Simulation summary

Within r2SCAN, tetragonal Th2CuAuAl6 (space group P4mm) is found to have a DOS(E_F) (with SOC) of 0.37 per eV per atom.
Within r2SCAN, orthorhombic La11Au4In9 (space group Cmmm) is found to have a DOS(E_F) (with SOC) of 0.66 per eV per atom.
Within r2SCAN, cubic RhTeS (space group P213) is found to have a DOS(E_F) (with SOC) of 0.63 per eV per atom.
hexagonal HfTiSbP (space group P63mc) was studied in r2SCAN, where its DOS(E_F) (with SOC) equals 0.26 per eV per atom.
VPd2Au (space group Cmcm) was studied in r2SCAN, where its DOS(E_F) (with SOC) equals 0.69 per eV per atom.
monoclinic Au3In2Sn2 (space group C2/m) was studied in r2SCAN, where its DOS(E_F) (with SOC) equals 0.36 per eV per atom.
tetragonal La2Y2Sn2O (space group I4/mmm) was studied in r2SCAN, where its DOS(E_F) (with SOC) equals 0.32 per eV per atom.
orthorhombic NbIrZn (space group Cmcm) was studied in r2SCAN, where its DOS(E_F) (with SOC) equals 0.45 per eV per atom and its spin-orbit-corrected cohesive energy E_coh equals 5.22 eV atom⁻¹.
Within r2SCAN+rVV10, La8PtSe4S3 (space group R-3m) is found to have a DOS(E_F) (with SOC) of 0.46 per eV per atom.
orthorhombic Ca4Pt3Ge (space group Pmm2) was studied in r2SCAN, where its DOS(E_F) (with SOC) equals 0.48 per eV per atom.
orthorhombic Mg3PdAu (space group Cmcm) was studied in r2SCAN, where its DOS(E_F) (with SOC) equals 0.28 per eV per atom.
orthorhombic BaMgBi3 (space group Pbcm) was studied in r2SCAN+rVV10, where its DOS(E_F) (with SOC) equals 0.46 per eV per atom.